Computed values

When Fm3̄m Pd (100) on top of Fm3̄m NaI (100) is calculated with r²SCAN+rVV10 with HSE06 band edges (remark: this method failed a lab check: a barrier's change between two metals on one substrate), the barrier height Φ_Bn is 1.68 eV and the barrier height Φ_Bp is 2.79 eV. We ran r²SCAN with HSE06 band edges on the interface between Ni₂B and β-Ga₂O₃ (100) (remark: this method failed its lab check) and found that its barrier height Φ_Bn is 0.35 eV and its barrier height Φ_Bp is 3.84 eV. We ran r²SCAN with HSE06 band edges on the interface between Sc₃Si₅ and Si (111), with interfacial S (remark: this method failed its lab check) and found that its barrier height Φ_Bn is 0.22 eV and its barrier height Φ_Bp is 0.90 eV. We ran r²SCAN with hybrid band edges on Y₀.₇Hf₀.₃O₁.₆₅ on top of GaN (remark: a learned potential made the glass; this method failed a lab check: barrier for electrons) and found that its CBM of Y₀.₇Hf₀.₃O₁.₆₅ relative to GaN is 1.649 eV. When Be₀.₅Lu₀.₅O₀.₇₆N₀.₃₃ on top of Si is calculated with r²SCAN with hybrid band edges (remark: a learned potential made the glass; this method failed its lab check), the CBM of Be₀.₅Lu₀.₅O₀.₇₆N₀.₃₃ relative to Si is 1.691 eV and the VBM of Si relative to Be₀.₅Lu₀.₅O₀.₇₆N₀.₃₃ is 1.682 eV. We ran r²SCAN with HSE06 band edges on the interface between VIr₃ and Si (100) (remark: this method failed its lab check) and found that its barrier height Φ_Bn is 0.71 eV and its barrier height Φ_Bp is 0.41 eV. We ran r²SCAN+rVV10 with HSE06 band edges on the β-NaFeO2-structured MgSiN₂ (100)–Zn (0001) interface and found that its barrier height Φ_Bn is 3.17 eV. When I4/mmm SrGa₄ (112) on top of P4₂/m PdS (001) is calculated with r²SCAN+rVV10 with HSE06 band edges (remark: this method failed a lab check: a barrier's change between two metals on one substrate), the barrier height Φ_Bn is -0.15 eV and the barrier height Φ_Bp is 1.04 eV. When ZrGa2 on diamond(001) is calculated with r²SCAN with HSE06 band edges (remark: this method failed its lab check), the barrier height Φ_Bn is 3.91 eV and the barrier height Φ_Bp is 1.38 eV. When B₀.₅Be₀.₅O₀.₉₁N₀.₂₃ on top of 4H-SiC is calculated with r²SCAN with hybrid band edges (remark: a learned potential made the glass; this method failed a lab check: barrier for electrons), the CBM of B₀.₅Be₀.₅O₀.₉₁N₀.₂₃ relative to 4H-SiC is 2.316 eV. When PdTe₂/ML PtSe₂ is calculated with r²SCAN+rVV10 with HSE06 band edges (remark: this method failed a lab check: a barrier's change between two contacts, against spectra), the barrier height Φ_Bn is 0.751 eV and the barrier height Φ_Bp is 0.991 eV. When P2₁/m Pt₆Si₅ (001) on top of F4̄3m BeS (110), lattice match 3 is calculated with r²SCAN+rVV10 with HSE06 band edges (remark: this method failed a lab check: a barrier's change between two metals on one substrate), the barrier height Φ_Bn is 1.82 eV and the barrier height Φ_Bp is 2.26 eV.